Simulation summary

## tetragonal Fe5Sb4 (space group I4/m, #87)
PBEsol+DMFT results
largest persistent d-electron local moment in the paramagnet: 1.494 μ_B
maximum equal-time d-shell moment: 2.225 μ_B

## orthorhombic AlVO4 (aluminium orthovanadate) (space group C2221, #20), free carriers (electrons)
r²SCAN with spin–orbit coupling results
S (300 K, doping 1e+18 cm⁻³): -750 μV K⁻¹
S (300 K, doping 1e+19 cm⁻³): -552 μV K⁻¹
S (300 K, doping 1e+20 cm⁻³): -354 μV K⁻¹
S (300 K, doping 1e+21 cm⁻³): -168 μV K⁻¹

## Sr6PtAu5 (space group Cmmm)
r²SCAN results
electronic density of states N(E_F) with SO coupling: 0.61 per eV per atom

## monoclinic AgF5Sn (space group C2/c, #15)
r²SCAN results
effective mass of electrons at an angle of 19° to the normal of the ab plane: 0.52 m_0
electron effective mass in a direction tilted 19 degrees from the a axis: 0.53 m_0
electron effective mass along the b axis: 0.55 m_0

## Cu2HgSiTe2Se2 (space group C2), electrons
HSE06 with spin–orbit coupling results
maximum S²σ/τ at 300 K: 4.1 ×10¹⁰ W/(m K² s)
maximum S²σ/τ at 600 K: 14 ×10¹⁰ W/(m K² s)
maximum S²σ/τ at 900 K: 26 ×10¹⁰ W/(m K² s)

## hexagonal AlMg2Pd (space group P63/mmc, #194)
r²SCAN+D3(BJ)-ATM results
DOS near E_F (about ±0.2 eV): 0.302 states/eV per atom

## orthorhombic F17H8Li8Mg6Rb5 (space group Cmmm, #65)
HSE06 results
computed E_g: 4.2 eV

## tetragonal GeInNaTe4 (space group I-4, #82)
r²SCAN with spin–orbit coupling results
energy separation of the spin-split valence bands: 120 meV
linear-in-k valence-band spin-splitting parameter: 0.50 eV Å
spin splitting of the conduction band: 0.00 meV
coefficient α of the linear-in-k spin splitting in the conduction band: 0.14 eV Å

## P63mc AlN(10-10) on Pnma CaH2(001)
r²SCAN+rVV10 results
work per unit area to separate the interface into two free surfaces: 1.72 J/m²
minimum distance across the interface d_min: 1.68 Å
interface dipole (ID): 1.41 eV

## tetragonal MgRh3Zn2 (space group P4/mmm, #123)
r²SCAN results
number of 4d electrons per rhodium atom in filled states: 8.7
barycentre of the filled part of the Rh 4d band referenced to the Fermi energy: -1.83 eV
number of 3d electrons per zinc atom in filled states: 10
barycentre of the filled part of the Zn 3d band referenced to the Fermi energy: -6.67 eV

## orthorhombic AuMg3Rh2 (space group Cmmm, #65)
HSE06 results
remark: doubtful: it includes the strain energy of another functional's geometry
ΔH_f: -0.7 eV atom⁻¹

## Ti3Nb2Rh (space group Cmmm)
r²SCAN results
V_zz(Rh): -0.92 ×10²¹ V/m²
electric field gradient asymmetry η at the rhodium nucleus: 0.41

## monoclinic Pd2Se2Te (space group P21/m, #11)
r²SCAN results
L*: 80
CIELAB a* (+ red, − green): -1
color parameter b*: 5
C* value in CIELAB color space: 5

## tetragonal MnTe (manganese monotelluride) (space group I-4m2, #119)
MGGAC results
highest spin moment of any atom: 4.459 μ_B
lab value: MnTe (NiAs type, P63/mmc): ordered moment = 5 μB (for Mn)

## trigonal Ca6PtRh (space group P-31c, #163), neutral platinum vacancy (V_Pt), 32-atom simulation cell, with respect to the elemental phases
r²SCAN+SOC results
remark: doubtful: it includes the strain energy of another functional's geometry
energy of formation: 2.1 eV

## monoclinic H2Se2Ti (space group C2/m, #12)
r²SCAN+rVV10 results
V_zz(Ti): -2.31 ×10²¹ V/m²
electric field gradient asymmetry η at the titanium nucleus: 0.00
magnitude of the Ti quadrupole coupling constant: 13.8 MHz
frequency of the uppermost Ti NQR line: 2.95 MHz
V_zz(H): 3.23 ×10²¹ V/m²
electric field gradient asymmetry η at the hydrogen nucleus: 0.00

## hexagonal plutonium(III) hydride (space group P63/mmc, #194)
r²SCAN results
Pugh's ductility index (B/G): 1.36
longitudinal sound velocity: 3.87 km s⁻¹
transverse sound velocity: 2.35 km s⁻¹
Debye-averaged speed of sound: 2.60 km s⁻¹
Debye temperature T_D: 357 K
κ_min: 1.0 W/m-K

## beta-zinc(II) oxalate
r²SCAN results
electron effective mass m_n* (density of states): 6.7 m_0
conduction-band effective DOS at 300 K: 4.3e+20 cm^-3
splitting between the lowest and second-lowest conduction bands: 0.00 eV
effective mass of holes: 1.5 m_0
hole density-of-states effective mass: 5.7 m_0
hole effective density of states (Nv) at 300 K: 3.4e+20 cm^-3

## monoclinic Ag2GeHgS3Se (space group Cm, #8)
r²SCAN results
remark: without LO-TO splitting
highest optical phonon frequency at Γ: 367 cm⁻¹

## tetragonal GeO5Sr3 (space group P4/ncc, #130), nitrogen incorporated on the oxygen sublattice (N_O), 16g site at (0.08, 0.66, 0.4)
r²SCAN with HSE06 band edges results
E_ZPL (electron capture, initial charge 0): 3.15 eV
E_rel (e⁻ capture at q = 0): 1.10 eV
mean phonon energy of the q → q − 1 electron-capture transition with q = 0: 52 meV
lower-bound estimate of the Huang–Rhys parameter S for electron trapping in charge state 0: 21.2
peak photon energy emitted if electron capture by the 0 charge state is radiative: 2.05 eV

## AgZrSi2O7 (space group C2)
HSE06 results
computed E_g: 2.1 eV

## cubic BaS5Si2 (space group Fd-3m, #227)
r²SCAN+rVV10 results
volume: 25 A^3/atom

## tetragonal Al4CN2O (space group I-42m, #121)
PBEsol results
lowest Γ-point phonon frequency excluding acoustic modes (imaginary reported as negative): 298.7 cm⁻¹
ε_∞ (isotropic average): 5.116
directionally averaged long-wavelength refractive index: 2.262
signed birefringence (n_ε − n_ω): -0.015

## monoclinic Mg2Sr2Zn (space group C2/c, #15)
r²SCAN results
C11: 37.1 GPa
C12: 19.6 GPa
C13: 17.7 GPa
C22: 38.4 GPa
C23: 18.2 GPa
C33: 41.8 GPa